DFT results

compound	space group	system	method	remark	formation energy [eV/atom]
Ca2MgPd	P4/mmm	-	r²SCAN	-	-0.37
YCo2Ni2Sn6	Fmm2	-	MACE-MPA-0 (machine-learned potential)	-	-0.28
Mn2Rh2Al	I4/mmm	-	r²SCAN	-	-0.69
SrAg2TiS4	I222	-	r²SCAN	-	-1.21
Ni(O2)F	C2221	-	r2SCAN+U	-	-0.99
Zr2Sn	I4/mmm	-	r²SCAN	-	-0.47
Cu3Au2Be2	C2/m	-	r²SCAN	-	-0.10
SrZnAs0.233Sb0.767F	P4/nmm	random alloy	r²SCAN	-	-2.01
Mn2CoGa	F-43m	-	RPA@PBEsol	doubtful: it includes the strain energy of another functional's geometry	-0.22
BAsO3	P-1	-	r2SCAN+rVV10	-	-1.88
LaCuSb2O5	P21	nonmagnetic calculation	r2SCAN+rVV10	-	-1.96
La3In5S12	Ia-3d	-	r2SCAN+rVV10	-	-1.44